r²SCAN run on La3Mg2Au3Al [Amm2] finished: absorption cross section per unit volume of a small sphere in water from 400 to 700 nm = 22 μm²/μm³, absorption cross section per unit volume of a small sphere in water from 700 to 1350 nm = 5.2 μm²/μm³